Calculations on cubic ZrPtCoAl [F-43m, no. 216] with DFT (r2SCAN) (remark: not the ground state) yield a lowest optical phonon at the zone centre (negative if imaginary) of 145.6 cm⁻¹.
With DFT (r2SCAN), we obtain for Ba1 Ca1 In2 N2 [Imma] (lattice parameters set to BaSrIn2N2 values) a lowest optical phonon at the zone centre (negative if imaginary) of -111.8 cm⁻¹.
With HSE06+D3, we obtain for In2TeSe [Cm] a lowest optical phonon at the zone centre (negative if imaginary) of 61.39 cm⁻¹.
Calculations on Ca2OSe [I-42d] with DFT-PBEsol yield a lowest optical phonon at the zone centre (negative if imaginary) of 77.79 cm⁻¹.